Computed values

| Crystal | Space group | System | Method | Remark | Result |
|---|---|---|---|---|---|
| AlPSe | C2/m, no. 12 | at 300 kelvin | r2SCAN+rVV10 | - | median MFP of heat-carrying phonons 47 nm; median speed of heat-carrying phonons 2.6 km s⁻¹; thermal-conductivity-weighted median phonon lifetime 17 ps |
| Ti2TaZn3 | P4/mmm, no. 123 | - | DFT-r2SCAN | - | largest on-site spin moment (sphere-integrated) 0.74 μ_B |
| SiS2(010) (Ibam) with a ZnSe(100) (F-43m) overlayer | - | - | r2SCAN+rVV10 with HSE06 band edges | - | valence-band offset (film minus the substrate) 1.91 eV; conduction-band offset (film minus the substrate) 0.371 eV |
| Co in place of Ni at the interface of NiSi2(111) on Si(111), type B | - | 1.95×10¹⁴ per cm² | DFT-HSE06 | an idealized interface; the same calculation in r2SCAN failed its lab check | energy of segregation to the interface from within NiSi2 0.89 eV; change in n-type Schottky barrier height (doped − undoped) 0.16 eV |
| ZnOs2O6 | P4_2/mnm, no. 136 | - | DFT-r2SCAN | - | E_above_hull 0.0 meV per atom; cohesive energy 5.10 eV/atom; ρ 9.23 g cm⁻³; ΔH_f (incl. SOC) -1.240 eV/atom |
| LiFe2I2Br6 | P-1, no. 2 | - | r2SCAN+U+rVV10 shifted to the HSE06 gap | - | calculated optical absorption onset relative to E_g 0.36 eV; photon energy hν at the 10 per micron onset of direct absorption 2.29 eV; α at 589 nm (direct transitions only) 4.2 per μm; limiting efficiency of a 0.5-micrometre-thick solar cell based on the direct absorption spectrum 21.5 % |
| ZrTiRu2Rh2Al2 | P4mm, no. 99 | - | Boltzmann equation in r2SCAN | without scattering by electrons; metallic, and in good metals electrons carry most of the heat; the lattice part leaves out scattering by electrons, so may be too high | max/min LTC anisotropy at 300 K (DFT-r2SCAN + BTE) 1.05; lowest principal lattice thermal conductivity at 300 K from the phonon Boltzmann equation with r2SCAN force constants 16.48 W/mK; isotropic average of the lattice thermal conductivity at 300 K at the r2SCAN level 17.0 W/mK |
| CaNbO2N | P2_1/c, no. 14 | - | r2SCAN shifted to the HSE06 gap | - | refractive index n for 589 nm light polarised normal to (001) 2.55; RI at 589 nm (along a) 3.33; index of refraction along b at a wavelength of 589 nm 3.40 |
| MoRuRhIr | Pmmm, no. 47 | - | DFT-r2SCAN | - | ratio of absorption cross-section to particle volume for a small sphere suspended in water at wavelengths of 400 to 700 nm 6.3 μm²/μm³; ratio of absorption cross-section to particle volume for a small sphere suspended in water at wavelengths of 700 to 1350 nm 2.1 μm²/μm³ |
| trigonal Mg3Bi2 | - | - | r2SCAN+rVV10 | - | Bader volume averaged over Mg sites 8.2 Å^3; Bader volume averaged over Bi sites 56.7 Å^3 |
| Sr7Ga16CrTe16Se16 | P2, no. 3 | - | DFT-r2SCAN | - | volume per atom 30.5 Å3/atom |
| Sr-terminated SrSnO3(010) with a Pd(111) overlayer | - | - | r2SCAN+rVV10 with HSE06 band edges | - | barrier height Φ_Bn 1.08 eV |
| NiVTe2 | Pmna, no. 53 | - | r2SCAN+SOC | - | magneto-crystalline anisotropy energy density K_MCA 1.27 MJ/m³; magneto-crystalline anisotropy energy E_MCA 0.69 meV per magnetic atom |
| YSc2Cu3 | P4/mmm, no. 123 | - | DFT-r2SCAN | - | yttrium electric field gradient (V_zz) -4.35 ×10²¹ V/m²; electric field gradient asymmetry η at the yttrium nucleus 0.00; scandium electric field gradient (V_zz) 1.09 ×10²¹ V/m²; electric field gradient asymmetry η at the scandium nucleus 0.00; Sc quadrupolar coupling magnitude 5.80 MHz; highest pure quadrupole resonance frequency of scandium 1.24 MHz |
| Ag2CuNiF6 | P2_1/c, no. 14 | - | r2SCAN+U | - | B/G 3.32; longitudinal wave velocity 4.38 km s⁻¹; transverse speed of sound 2.03 km s⁻¹; mean sound speed 2.29 km s⁻¹; Debye temperature θ_D 295 K; glass limit of κ_lat 0.88 W/mK |
| TiIrPtZn | F-43m | - | DFT-r2SCAN | - | density of electronic states at ε_F 0.77 per eV per atom |
| Li5Cr2N5 | P-1, no. 2 | - | DFT-r2SCAN | - | formation energy -0.69 eV/atom |
| BaTiV2O8 | P-3m1 | - | PET-OMAD-S (machine-learned potential) | - | volume per atom 15.4 Å3/atom |
| In2PBi | I-42d, no. 122 | - | DFT-HSE06 | doubtful: it includes the strain energy of another functional's geometry | formation energy -0.15 eV/atom |
| L12 HfRh3 | - | - | revPBE+D3 | - | formation energy -0.74 eV/atom |
| Sc6Ru5Ga | Immm | - | DFT-r2SCAN | - | density of electronic states at ε_F 0.36 per eV per atom |
| CuZr2MoN4 | C2 | - | DFT-r2SCAN | - | volume per atom 12.4 Å3/atom |
| P21/c La2Si2O7(001) on I-42d AgGaSe2(110) | - | - | r2SCAN+rVV10 | - | work of separation per unit area 0.669 J m-2; closest atomic contact across the interface 1.92 Å; interface dipole potential -0.299 eV |
| Sc8AsPBi6 | Immm, no. 71 | biaxially strained by +1% in the (100) plane | SevenNet-l3i5 (machine-learned potential) | - | volume per atom 25.8 Å3/atom |